Simulation summary

Calculations on tetragonal Cr5MnSi2 [P-4m2] with r2SCAN yield an electron occupation of the 3d subshell per chromium atom of 5.3, a band center ε_3d − E_F of occupied Cr states of -2.51 eV, an electron occupation of the 3d subshell per manganese atom of 5.9, a band center ε_3d − E_F of occupied Mn states of -2.75 eV, an electron occupation of the 3p subshell per silicon atom of 3.0 and a band center ε_3p − E_F of occupied Si states of -4.50 eV.

Calculations on orthorhombic H6NO4P [P2_12_12_1] with r²SCAN+rVV10 yield a minimum H–O interatomic distance of 1.00 Å, a minimum N–H interatomic distance of 1.03 Å and a minimum P–O interatomic distance of 1.50 Å.

Calculations on rhombohedral F6MgMn [R-3] with r²SCAN+U yield a formation energy per atom of -3.0 eV atom⁻¹.

With r²SCAN+rVV10, we obtain for trigonal As2K5Rb [P3m1] a K_0 of 15 GPa.

Calculations on orthorhombic C18H10FeN6Pd [Pnnm] with r²SCAN+rVV10 yield a minimum C–H interatomic distance of 1.07 Å, a minimum C–N interatomic distance of 1.16 Å, a shortest C–C distance of 1.21 Å, a minimum Fe–N interatomic distance of 1.89 Å and a minimum Pd–C interatomic distance of 1.98 Å.

With r²SCAN+U, we obtain for triclinic F12MnNa6 [P-1] a valence band edge splitting ΔE_v between spin channels of 0.10 eV.

Calculations on Ca2LaTaN4 [Pmn21] with r2SCAN yield an average QTAIM charge of Ca of 1.47 e, an average QTAIM charge of La of 1.87 e, an average QTAIM charge of Ta of 2.38 e and an average QTAIM charge of N of -1.80 e.

With HSE06 with r²SCAN's spin-orbit shift, we obtain for Mo0.25W0.75Te2 on SnS2 (remark: unreliable, as it has next to no gap) a theoretical bandgap of SnS2 of 2.46 eV and a theoretical bandgap of Mo0.25W0.75Te2 of 1.22 eV.

With r²SCAN+rVV10, we obtain for Hg3TeS2 [Cc] a tellurium electric field gradient (V_zz) of -4.77 ×10²¹ V/m² and an electric field gradient asymmetry η at the tellurium nucleus of 0.70.

With r²SCAN with HSE06 band edges, we obtain for the β-Ga2O3(100)–GdSi2 interface (remark: this method failed its lab check; 4f levels left out) an electron injection barrier of 0.12 eV and a hole injection barrier of 4.06 eV.

With PBEsol, we obtain for tetragonal BiF2SbSr2Zn2 [P4mm] a frequency of the lowest Γ-point optical mode (negative values denote imaginary frequencies) of 32.35 cm⁻¹.

With HSE06, we obtain for LiSrBi [Pnma] a theoretical band gap of 1.1 eV.

Calculations on triclinic C10H8ClMnN3O2 [P-1] with r²SCAN+rVV10 yield a manganese electric field gradient (V_zz) of 2.64 ×10²¹ V/m², an electric field gradient asymmetry η at the manganese nucleus of 0.41, an absolute value of the nuclear quadrupole coupling constant of manganese of 21.0 MHz, a highest Mn NQR frequency of 6.12 MHz, a chlorine electric field gradient (V_zz) of -4.94 ×10²¹ V/m² and an electric field gradient asymmetry η at the chlorine nucleus of 0.23.

With r2SCAN, we obtain for FeRuPt14 [Amm2] a minimum Fe–Pt interatomic distance of 2.71 Å, a minimum Ru–Pt interatomic distance of 2.72 Å and a shortest Pt–Pt distance of 2.73 Å.

Calculations on LiMgMoF6 [P-31c] with r²SCAN+U yield an electron occupation of the 4d subshell per molybdenum atom of 3.8, a DOS-weighted average of E − E_VBM over occupied Mo 4d states of -2.27 eV, an electron occupation of the 2p subshell per fluorine atom of 5.7 and a DOS-weighted average of E − E_VBM over occupied F 2p states of -4.22 eV.

With r2SCAN, we obtain for Co5Ga [C2/m] a d ln μ/d ln V of the magnetic moment μ of 0.47 and a B of 188 GPa.

Calculations on cubic Ca4Cs3F12 [Im-3m] with r2SCAN yield an atomic volume of 19 A^3/atom.

Calculations on monoclinic Ga3N2P(100) [C2] (10.1 Å thin film) with HSE06 yield a surface energy of 0.9 J/m².

With r2SCAN, we obtain for trigonal AlGaLa2Ni4 [P-3m1] a formation energy per atom of -0.5 eV atom⁻¹.

With r2SCAN, we obtain for orthorhombic Mg3N3Ta [Cmcm] a frequency of the lowest Γ-point optical mode (negative values denote imaginary frequencies) of 43.01 cm⁻¹.

With r²SCAN+rVV10, we obtain for the PtSi(011) (Pnma)/CsH(100) (Fm-3m) interface a shortest nearest-neighbor distance across the interface of 1.52 Å and an interfacial dipole energy of 3.45 eV.

With MS1, we obtain for tetragonal N2NbO4Sr2Ta [P4cc] (remark: doubtful: it includes the strain energy of another functional's geometry) a formation energy per atom of -2.4 eV atom⁻¹.

Calculations on hexagonal Ti3Zr [P6_3/mmc] with r2SCAN yield an atomic volume of 19 A^3/atom.

Calculations on a sheet of FeC6Sn2N6 [P-3] (2 layers) with r²SCAN+D3(BJ) yield a cleavage energy of 0.4 J/m².